DFT results

CoScSi (#189); DFT-PBEsol; cell volume V (Z = 3) 126.6 Å³; volume per atom 14.07 Å³